When Rb2CoCrS4 in C2/m is calculated with r2SCAN+rVV10, the ΔE$_{f}$ is -1.00 eV per atom.

We ran r2SCAN on YPtGa in Pnma and found that its ΔE$_{f}$ is -1.20 eV per atom.

We ran r2SCAN+rVV10 on anti-CdI2-type dititanium oxide and found that its ΔE$_{f}$ is -2.03 eV per atom.

We ran r2SCAN on Ga$_{2}$Zn$_{2}$Pt$_{9}$Mn$_{6}$ in No. 99 and found that its ΔE$_{f}$ is -0.69 eV per atom.

When ordered Cd$_{0.25}$Zn$_{0.75}$O in No. 8 is calculated with PBEsol, the ΔE$_{f}$ is -1.34 eV per atom.

We ran r2SCAN on AuPd$_{6}$Tb in No. 225 and found that its ΔE$_{f}$ is -0.49 eV per atom.

We ran r2SCAN on InZn$_{4}$Cu$_{3}$Pd$_{2}$ in No. 166 and found that its ΔE$_{f}$ is -0.26 eV per atom.

We ran r2SCAN+rVV10 on LiSrBi2Br in Pmmn and found that its ΔE$_{f}$ is -1.09 eV per atom.

We ran r2SCAN+rVV10 on V$_{2}$O$_{5}$ (vanadium(V) oxide) in No. 5 and found that its ΔE$_{f}$ is -2.46 eV per atom. As measured, V2O5 (Pmmn) has a formation enthalpy of -1550.6 kJ/mol (298.15 K, combustion calorimetry).

We ran r2SCAN on Li$_{4}$Si$_{2}$B$_{2}$O$_{9}$ in No. 1 and found that its ΔE$_{f}$ is -2.66 eV per atom.

We ran r2SCAN+rVV10 on ordered Ge$_{0.5}$Si$_{0.5}$HCl$_{3}$ in No. 143 and found that its ΔE$_{f}$ is -0.99 eV per atom.

We ran r2SCAN on NbY$_{2}$KO$_{6}$ in No. 58 and found that its ΔE$_{f}$ is -3.25 eV per atom.

When Sn$_{2}$Ga$_{2}$Sr in No. 139 is calculated with r2SCAN, the ΔE$_{f}$ is -0.34 eV per atom.

We ran r2SCAN on MoCrSr$_{2}$O$_{6}$ in No. 225 and found that its ΔE$_{f}$ is -2.77 eV per atom.

We ran PET-MAD-S 1.6 (machine-learned potential) on MoTi$_{2}$ZrN$_{4}$ in No. 160 and found that its ΔE$_{f}$ is -1.51 eV per atom.

When vaterite-type yttrium borate in No. 15 is calculated with r2SCAN, the ΔE$_{f}$ is -3.38 eV per atom.

When BiCsF$_{4}$ in No. 62 is calculated with rev-vdW-DF2, the ΔE$_{f}$ is -2.67 eV per atom.

We ran r2SCAN on Ho3Cu4Sn4 in C2/m and found that its ΔE$_{f}$ is -0.55 eV per atom.

When Nb$_{2}$TaC$_{3}$ in No. 164 is calculated with r2SCAN, the ΔE$_{f}$ is -0.71 eV per atom.

We ran PBE on Ru$_{2}$NbTi in No. 123 and found that its ΔE$_{f}$ is -0.46 eV per atom.

We ran r2SCAN on TiNiGe in P63mc and found that its ΔE$_{f}$ is -0.40 eV per atom.

We ran r2SCAN on GaFe$_{6}$As in No. 187 and found that its ΔE$_{f}$ is -0.05 eV per atom.

We ran r2SCAN+rVV10 on Ag$_{2}$Ba$_{2}$Te$_{3}$ in No. 166 and found that its ΔE$_{f}$ is -1.23 eV per atom.

We ran r2SCAN on Ru$_{2}$SrP$_{2}$ in No. 139 (remark: doubtful: it includes the strain energy of another functional's geometry) and found that its ΔE$_{f}$ is -1.02 eV per atom.